First-principles data

tetragonal Co$_2$NiSi$_2$ (cobalt nickel silicide) (space group P4/mbm, no. 127)
functional: r2SCAN meta-GGA
net magnetization: 0.00 μ_B/atom

BaCu2O3 (space group Fddd)
functional: r2SCAN+U
net magnetization: 0.00 μ_B/atom

monoclinic SrNiSi$_2$O$_6$ (space group C2/c, no. 15)
functional: r2SCAN+U
net magnetization: 0.00 μ_B/atom

tetragonal W-Ti-Al compound WTi$_5$Al$_2$ (space group P-4m2, no. 115)
functional: DFT (PBEsol)
net magnetization: 0.00 μ_B/atom

rhombohedral Ge$_2$Se$_3$ (space group R-3m, no. 166)
functional: rev-vdW-DF2
net magnetization: 0.00 μ_B/atom

monoclinic CrP$_2$O$_7$ (space group C2, no. 5)
functional: r2SCAN+U
net magnetization: 0.20 μ_B/atom

orthorhombic Sc-Nb-Ga compound Sc$_2$NbGa$_3$ (space group Cmmm, no. 65)
functional: r2SCAN meta-GGA
net magnetization: 0.00 μ_B/atom

cubic Ca-Rh compound Ca$_8$Rh (space group Fm-3m, no. 225)
functional: r2SCAN meta-GGA
net magnetization: 0.13 μ_B/atom